| compound | space group | functional | result |
|---|---|---|---|
| ZnCu2SiSe4 | No. 1 | PET-OMAD-S (machine-learned potential) | volume of the conventional unit cell (Z = 2) 331.9 Å³ |
| Cu3AsSe2S2 | No. 5 | r2SCAN | volume of the conventional unit cell 315.4 Å³; number of atoms in the cell 16 |
| BiIn3Li | No. 160 | r²SCAN+rVV10 | volume of the conventional unit cell (hexagonal axes, Z = 3) 457.3 Å³ |
| Sn2ZrSiO8 | No. 35 | PBEsol | volume of the conventional unit cell 268.4 Å³; number of formula units Z 2 |